{"compound": "KMg2P2Rb", "space_group": "P4mm, #99", "method": "r²SCAN+rVV10", "magnitude of the K quadrupole coupling constant [MHz]": 0.769, "highest K NQR frequency [MHz]": 0.385, "electric field gradient V_zz at Mg [×10²¹ V/m²]": 0.74, "quadrupole asymmetry parameter for magnesium": 0.18, "magnitude of the Mg quadrupole coupling constant [MHz]": 3.54, "highest Mg NQR frequency [MHz]": 1.06}
{"compound": "Cl4LiRbSr", "space_group": "P21/m, #11", "method": "r²SCAN+rVV10", "magnitude of the Li quadrupole coupling constant [MHz]": 0.040, "highest Li NQR frequency [MHz]": 0.020, "electric field gradient V_zz at Sr [×10²¹ V/m²]": 4.53, "quadrupole asymmetry parameter for strontium": 0.62, "magnitude of the Sr quadrupole coupling constant [MHz]": 33.4, "highest Sr NQR frequency [MHz]": 5.39}
{"compound": "Ca2LaO6Sb", "space_group": "R-3, #148", "method": "r2SCAN meta-GGA", "magnitude of the La quadrupole coupling constant [MHz]": 67.6, "highest La NQR frequency [MHz]": 14.5, "electric field gradient V_zz at Sb [×10²¹ V/m²]": -2.52, "quadrupole asymmetry parameter for antimony": 0.00, "magnitude of the Sb quadrupole coupling constant [MHz]": 33.1, "highest Sb NQR frequency [MHz]": 9.94}
{"compound": "GeInPt2", "space_group": "Pbcm, #57", "method": "r2SCAN meta-GGA", "magnitude of the Ge quadrupole coupling constant [MHz]": 29.3, "highest Ge NQR frequency [MHz]": 4.67}
{"compound": "Br6Cs2MnSr", "space_group": "P-3m1, #164", "method": "r²SCAN+U+rVV10", "magnitude of the Sr quadrupole coupling constant [MHz]": 30.5, "highest Sr NQR frequency [MHz]": 5.09, "electric field gradient V_zz at Mn [×10²¹ V/m²]": 0.00, "electric field gradient V_zz at Br [×10²¹ V/m²]": 9.16, "quadrupole asymmetry parameter for bromine": 0.52, "magnitude of the Br quadrupole coupling constant [MHz]": 68.4}
{"compound": "Ba2Au6InGe", "space_group": "C2/m", "method": "r2SCAN meta-GGA", "magnitude of the In quadrupole coupling constant [MHz]": 179, "highest In NQR frequency [MHz]": 29.3, "electric field gradient V_zz at Ge [×10²¹ V/m²]": -5.28, "magnitude of the Ge quadrupole coupling constant [MHz]": 25.0, "highest Ge NQR frequency [MHz]": 4.12}
{"compound": "CsNiO8Tc2", "space_group": "P-1, #2", "method": "r²SCAN+U", "magnitude of the Ni quadrupole coupling constant [MHz]": 8.10, "highest Ni NQR frequency [MHz]": 4.17, "electric field gradient V_zz at Tc [×10²¹ V/m²]": 7.06, "quadrupole asymmetry parameter for technetium": 0.60, "magnitude of the Tc quadrupole coupling constant [MHz]": 22.0, "highest Tc NQR frequency [MHz]": 3.56}
{"compound": "ThIrAl", "space_group": "P-62m", "method": "r2SCAN meta-GGA", "magnitude of the Al quadrupole coupling constant [MHz]": 7.37, "highest Al NQR frequency [MHz]": 2.02}
{"compound": "CuGaRhO4", "space_group": "Imma", "method": "r²SCAN+U", "magnitude of the Ga quadrupole coupling constant [MHz]": 15.2, "highest Ga NQR frequency [MHz]": 7.83, "electric field gradient V_zz at Rh [×10²¹ V/m²]": -4.20, "quadrupole asymmetry parameter for rhodium": 0.88}
{"compound": "BaO2Zn", "space_group": "Pnma, #62", "method": "r2SCAN meta-GGA", "magnitude of the Zn quadrupole coupling constant [MHz]": 28.6, "highest Zn NQR frequency [MHz]": 8.35}
{"compound": "Br6CsNaSn", "space_group": "P312, #149", "method": "r²SCAN+rVV10", "magnitude of the Br quadrupole coupling constant [MHz]": 290, "highest Br NQR frequency [MHz]": 145}
{"compound": "CsEu(SO4)2", "space_group": "P-3", "method": "r2SCAN meta-GGA", "magnitude of the S quadrupole coupling constant [MHz]": 4.61, "highest S NQR frequency [MHz]": 2.31}